First-principles data

orthorhombic La2CoO4 in Cmce / r²SCAN / AFM–PM transition temperature T_N 173 K / mean-field ordering temperature 326 K / Curie–Weiss temperature -247 K; vs experiment: Néel temperature 275 K
Ir7Si in Fm-3m / r²SCAN / mean Bader basin volume V_Bader of Ir 14.6 Å3 / mean Bader basin volume V_Bader of Si 9.7 Å3
CaCd in Pnma, constrained to the CaZn lattice / AM05 / calculated E_gap 0.0 eV
Rh2Sb2Sr in C2/m / r²SCAN / EFG tensor eigenvalue V_zz for Sb 23.1 ×10²¹ V/m² / EFG asymmetry parameter η at the Sb site 0.12 / modulus of the antimony nuclear quadrupole coupling e²Qq/h 304 MHz / highest-frequency Sb NQR line 90.9 MHz
ordered Cs0.5Rb0.5ClO3 in C2/c / r²SCAN / E above hull 115 meV/atom / cohesive energy per atom 2.90 eV atom⁻¹ / crystal density 3.02 g/cm^3
lithium tellurite in C2/c, electrons as charge carriers / HSE06 + SOC / Seebeck coefficient α for a doping density of 1e+18/cm³ at 600 K -682 μV K⁻¹ / Seebeck coefficient α for a doping density of 1e+19/cm³ at 600 K -484 μV K⁻¹ / Seebeck coefficient α for a doping density of 1e+20/cm³ at 600 K -285 μV K⁻¹ / Seebeck coefficient α for a doping density of 1e+21/cm³ at 600 K -89 μV K⁻¹
GeHoRu in Pnma / r²SCAN / DOS at E_F 0.75 per eV per atom
AgBiSSe in P3m1 / r2SCAN+SOC / formation energy per atom -0.2 eV atom⁻¹
Ga2GePd8 in Immm / r²SCAN / interband ε_2 averaged over 800–2500 nm 39
ordered Ge0.1875Si0.8125 in P1, Si vacancy (V(Si)), 1a site at (0.5, 0.56, 0.81) / HSE06 (remark: further charges may be stable) / (+1/0) donor level above the valence band 0.31 eV / (+1/0) donor level below the conduction band 0.79 eV / (0/-1) acceptor level above the valence band 0.67 eV / (0/-1) acceptor level below the conduction band 0.43 eV
MnNi2S6 in C2/m / r2SCAN+rVV10 shifted to the HSE06 gap / long-wavelength refractive index 4.16 / ε_∞ 17.3 / refractive index at 589 nm 4.00 / double refraction at long wavelengths 1.063 / refractive-index anisotropy at 589 nm 0.637 / direct-transition absorption onset at α = 1 × 10⁴ cm⁻¹ 0.87 eV
BeMgSe2 in I-42d / r²SCAN / m_e* 0.39 m0
AuMg2Pd5 in Pbam / r²SCAN / 4d-projected electron count per Pd site in the occupied bands 9.5 / band center ε_4d − E_F of occupied Pd states -2.44 eV / 5d-projected electron count per Au site in the occupied bands 9.8 / band center ε_5d − E_F of occupied Au states -4.45 eV
FeCoB2 in Pmc21 / r²SCAN / modulus of rigidity 155 GPa / Young's modulus (Y) 392 GPa / lateral contraction ratio ν 0.27 / crystal density 7.27 g/cm^3 / bulk modulus −V(∂P/∂V) 276 GPa / universal anisotropy index (5G_V/G_R + K_V/K_R − 6) 0.29
AlMg4Sr in Pmma / r²SCAN / average net Bader charge per Sr atom 1.24 e / average net Bader charge per Mg atom 0.64 e / average net Bader charge per Al atom -3.80 e
(101) AuGa2Zr surface in P4/mmm / r²SCAN / surface energy 1.4 J m⁻²